DFT results

- Sn2SeCl2 (R-3m, no. 166): r2SCAN+rVV10 formation enthalpy -0.82 eV atom⁻¹
- ScPt2In (I-4m2): MACE-MPA-0 (machine-learned potential) stiffness matrix element C44 34.37 GPa, VRH Poisson's ratio 0.376, polycrystalline longitudinal sound velocity 3.807 km s⁻¹, transverse elastic wave velocity in the polycrystal 1.699 km s⁻¹, elastic Debye temperature θ_D 219.0 K
- ZB GaAs, defect pair of a Mg substitutional on Ga and an O substitutional on As (MgGa–OAs): r²SCAN transition level ε(0/-) measured from the VBM 0.95 eV, transition level ε(-/2-) measured from the VBM 1.04 eV
- CaHf2Pd3 (P4/mmm): r²SCAN calcium 3d density of states at the Fermi energy per eV per calcium atom 0.50, hafnium 5d density of states at the Fermi energy per eV per hafnium atom 0.88, palladium 4d density of states at the Fermi energy per eV per palladium atom 0.18
- CaBi3S6 (P21/m): r2SCAN+rVV10 formation enthalpy -0.74 eV atom⁻¹
- Pt2PdYGe2 (P-3m1, no. 164): r²SCAN germanium 4s occupation number per atom 1.4, germanium 4s band centre (filled states only, Fermi level at zero) -9.65 eV, germanium 4p occupation number per atom 2.9, germanium 4p band centre (filled states only, Fermi level at zero) -4.24 eV
- Al2ScBa3O8 (C2/m, no. 12): r²SCAN mean atomic volume 15.0 Å³ per atom
- C10H16CuIN4S2 (C2/c, no. 15): HSE06 calculated minimum vertical gap between the valence and conduction bands 4.22 eV, calculated band gap in the presence of spin-orbit coupling 4.07 eV, calculated direct band gap with SOC 4.19 eV
- Ga2SeS2 (Imm2), holes: r2SCAN + spin-orbit coupling (remark: The undoped crystal's own electrons and holes change the coefficient by 10 μV/K or more up to 10¹⁸ per cm³ at 900 K, and the second set's often at heavier doping and lower temperature too. Those values hang on the gap, and on giving electrons and holes the same relaxation time. r2SCAN usually makes a gap too narrow. HSE06 gives these bands a gap of 1.66 eV) S at carrier concentration 1e+18 cm⁻³ and T = 600 K 652 μV/K, S at carrier concentration 1e+19 cm⁻³ and T = 600 K 454 μV/K, S at carrier concentration 1e+20 cm⁻³ and T = 600 K 261 μV/K, S at carrier concentration 1e+21 cm⁻³ and T = 600 K 98 μV/K
- RbCeHgTe3 (Cmcm): r2SCAN+rVV10 mean net atomic charge of Rb from Bader analysis 0.80 e, mean net atomic charge of Ce from Bader analysis 1.70 e, mean net atomic charge of Hg from Bader analysis 0.01 e, mean net atomic charge of Te from Bader analysis -0.84 e
- TaZn2Ga (P4/mmm): the Boltzmann equation for a metal (on r2SCAN's electron-phonon coupling, with PBEsol's spin-orbit correction) electron λ_mfp (300 K, r2SCAN, any SOC correction applied) 24.8 nm, resistivity due to electron-phonon scattering at 300 K 7.08 μΩ·cm, r2SCAN resistivity of a square wire of width 8 nm at 300 K, including any spin-orbit correction 27.7 μΩ·cm, Drude relaxation time at 300 K (r2SCAN, with any spin-orbit correction) 24.7 fs, ratio of worst-direction to best-direction resistivity in r2SCAN, after any SOC correction 1.12, phonon-limited resistivity at 300 K along the most conductive direction (r2SCAN, with any spin-orbit correction) 6.82 μΩ·cm
- Rh7Sc4Si6 (Im-3m, no. 229): r²SCAN real relative permittivity (n² − k²) at 633 nm 7.7, imaginary part of the dielectric function at 633 nm 26